At the r2SCAN+rVV10 level, the tetragonal Zn<sub>2</sub>SiSe<sub>4</sub> (100) surface in I-4, #82 shows a surface ionization potential (IP) of 5.6 eV.

According to r2SCAN+rVV10, hexagonal ordered Cs<sub>2.5</sub>Li<sub>0.5</sub>Sb in P6<sub>3</sub>/mmc, #194 has a cell volume per atom of 50 Å^3/atom.

According to rev-vdW-DF2, euclase (BeAlSiO<sub>4</sub>(OH)) has an isotropic modulus of rigidity of 93.1 GPa, an isotropic modulus of elasticity E of 231 GPa, an effective isotropic Poisson ratio of 0.238, an elastic tensor component C<sub>11</sub> of 274 GPa, an elastic tensor component C<sub>12</sub> of 82.3 GPa and an elastic tensor component C<sub>13</sub> of 97.8 GPa.

At the G0W0 with spin-orbit coupling level, Y2Te3 in Fddd shows a calculated energy gap of 1.5 eV.

According to r2SCAN+rVV10, orthorhombic ErSCl in Pmmn, #59 (temperature: 300 K) has a cutoff frequency for 50% of the phonon heat transport in 100 nm grains of 60 cm⁻¹ and a cutoff frequency for 90% of the phonon heat transport in 100 nm grains of 207 cm⁻¹.

At the DFT (r2SCAN) level, rhombohedral Sc<sub>3</sub>CrS<sub>6</sub> in R-3, #148 shows a main component V<sub>zz</sub> of the EFG tensor at Cr of -0.69 ×10²¹ V/m², an EFG asymmetry parameter η at the Cr site of 0.00, a Cr quadrupolar coupling constant C<sub>Q</sub> (absolute value) of 2.49 MHz, a highest-frequency Cr NQR line of 1.24 MHz, a main component V<sub>zz</sub> of the EFG tensor at S of 5.17 ×10²¹ V/m² and an EFG asymmetry parameter η at the S site of 0.40.

According to r2SCAN+U+rVV10, the (121) surface of CaMnO3 in Pnma has a surface ionization potential (IP) of 6.6 eV.

According to HSE12s, rhombohedral SrBi<sub>2</sub>ZrO<sub>6</sub> in R3, #146 (at 6 GPa) has a calculated E<sub>g</sub>^dir of 4.282 eV.

At the r2SCAN+rVV10 level, trigonal KPu<sub>2</sub>Cl<sub>6</sub> in P-31m, #162 shows a formation energy from the elements of -2.4 eV/atom.

According to DFT (r2SCAN), Chevrel-phase BaMo<sub>6</sub>S<sub>8</sub> has an ε<sub>2</sub>^inter(0.5 eV) of 13, an ε<sub>2</sub>^inter(0.75 eV) of 8.4, an ε<sub>2</sub>^inter(1 eV) of 4.2, an ε<sub>2</sub>^inter(1.25 eV) of 1.6, an ε<sub>2</sub>^inter(1.5 eV) of 0.94 and an ε<sub>2</sub>^inter(2 eV) of 5.0.

According to r2SCAN shifted to the HSE06 gap, rhombohedral Li<sub>4</sub>NdTm<sub>3</sub>Se<sub>8</sub> in R-3m, #166 (remark: 4f levels left out) has a calculated absorption onset relative to the band gap of 0.97 eV, an optical absorption edge at 10 μm⁻¹ (direct transitions only) of 3.51 eV, a direct absorption coefficient at 589 nm of 0.00 per μm and an ideal solar conversion efficiency of a 0.5 micron thick PV cell without phonon-assisted absorption of 3.8 %.

According to DFT (r2SCAN), orthorhombic Y<sub>3</sub>Mg<sub>3</sub>Zn<sub>8</sub> in Immm, #71 has a modulus of rigidity (G) of 35.3 GPa, an E-modulus of 90.3 GPa, a Poisson's coefficient ν of 0.28, a density of 5.35 g/cc, a bulk modulus of 67.9 GPa and a universal anisotropy of 2.5.

At the hybrid DFT (HSE06) level, tetragonal Na<sub>2</sub>GeN<sub>2</sub> in I4/mmm, #139 (biaxially strained by +0.75% in the (100) plane) (remark: without LO-TO splitting) shows a highest Γ-point phonon frequency of 988 cm⁻¹.

At the r2SCAN+rVV10 level, the (110) surface of Tm2Hg in Pnma shows a WF of 3.4 eV.

At the DFT-PBEsol level, Na2HgBrCl3 in Amm2 shows a mean electronic dielectric constant ε<sub>∞</sub> of 3.283 and a directionally averaged long-wavelength refractive index of 1.812.

According to DFT (r2SCAN), cubic Co<sub>2</sub>IrSi in F-43m, #216 has a reflectance dip wavelength of 400 nm and a reflectance at the dip minimum of 42 %.

At the DD-RSH-CAM level, a Be antisite on the Ge site (BeGe) in orthorhombic BeGeN<sub>2</sub> in Pna2<sub>1</sub>, #33 (remark: further charges may be stable) shows a (-1/-2) double acceptor level above the valence band of 1.95 eV and a (-1/-2) double acceptor level below the conduction band of 3.72 eV.

According to hybrid DFT (HSE06), rhombohedral Na<sub>3</sub>Tl<sub>3</sub>VCl<sub>8</sub> in R-3m, #166 has a calculated energy gap of 2.5 eV.

At the r2SCAN+rVV10 level, amorphous Si9Se73Te18 (remark: a learned potential made the glass) shows a density of 4.379 g/cc, an E-modulus of 14.177 GPa, an average atomic coordination of 2.240, an average bond length of 2.425 Å and an energy of formation ΔE<sub>f</sub> of -0.034 eV/atom.

According to DFT (r2SCAN), rhombohedral Zr<sub>2</sub>RhZn<sub>3</sub> in R-3m, #166 has a Zn–Zn nearest-neighbor distance of 2.58 Å, a shortest Rh–Zn distance of 2.60 Å and a shortest Zr–Rh distance of 3.02 Å.

According to DFT (r2SCAN), the monoclinic LiSr<sub>2</sub>Al(CN<sub>2</sub>)<sub>4</sub> (001) surface in C2/c, #15 (terminated by half a layer of N over C) has an occupied surface-state level above the bulk VBM of 0.19 eV and a direction-averaged surface stress (tensile positive) of 0.8 N/m.

At the DFT (r2SCAN) level, SrIr2In5 in Immm shows a CIELAB lightness L* of 81, an a* coordinate in CIELAB color space of -6, a b* value of 11 and a CIELAB chroma C* of 12.

According to r2SCAN shifted to the HSE06 gap, monoclinic Yb<sub>2</sub>SiS<sub>4</sub> in P2<sub>1</sub>/m, #11 has a calculated absorption onset relative to the band gap of 0.04 eV, an optical absorption edge at 10 μm⁻¹ (direct transitions only) of 2.31 eV, a direct absorption coefficient at 589 nm of 5.2 per μm and an ideal solar conversion efficiency of a 0.5 micron thick PV cell without phonon-assisted absorption of 21.6 %.

According to DFT (r2SCAN), BaPdCu5P2 in P4/mmm has an ε<sub>1</sub> at 633 nm of 1.5 and an imaginary part of the dielectric constant at a wavelength of 633 nm of 15.

At the DFT (r2SCAN) level, orthorhombic Ca<sub>3</sub>Pd<sub>2</sub>Ge<sub>7</sub> in Cmmm, #65 shows an ε<sub>1</sub> at 633 nm of -9.5 and an imaginary part of the dielectric constant at a wavelength of 633 nm of 16.

According to r2SCAN+rVV10, triclinic C<sub>7</sub>H<sub>7</sub>N<sub>13</sub>O<sub>7</sub> in P-1, #2 has an effective electron mass at 21° to the [011] direction of 9.3 mₑ, an effective electron mass at 15° to the [01−1] direction of 37 mₑ and an electron mass in a direction 3° away from the perpendicular to the b–c plane of 45 mₑ.

At the DFT (r2SCAN) level, the triclinic Cd<sub>31</sub>SnSe<sub>24</sub>S<sub>8</sub> (010) surface in P1, #1 shows a γ<sub>surf</sub> of 0.3 J m⁻².

At the DFT (r2SCAN) level, orthorhombic Zn<sub>2</sub>(SeO<sub>3</sub>)F<sub>2</sub> in Pnma, #62 shows a highest infrared-active longitudinal optical mode frequency of 827 cm⁻¹.

At the HSE06+D3(BJ) level, C4HN5 in P21/c (+1.5% uniaxial strain along [100]) shows a calculated energy gap of 5.2 eV.

According to optB88-vdW, trigonal CsLiGeF<sub>6</sub> in P312, #149 (biaxially strained by +3% in the (0001) plane) has an E<sub>strain</sub> of 4.864 meV per atom and an average in-plane stress (tensile positive) of 1.484 GPa.

According to DFT-PBEsol, rhombohedral NaIrS<sub>2</sub> in R-3m, #166 has a lowest ω<sub>opt</sub>(Γ) (< 0 if imaginary) of 119.3 cm⁻¹.

At the r2SCAN+rVV10 level, amorphous Si72Zn28 oxide (remark: a learned potential made the glass) shows a glass-limit thermal conductivity at 300 K from Cahill's formula of 0.95 W m-1 K-1, a high-temperature minimum thermal conductivity (Cahill model) of 1.1 W m-1 K-1, a v<sub>L</sub> of 5.17 km/s and a shear wave speed of 3.06 km/s.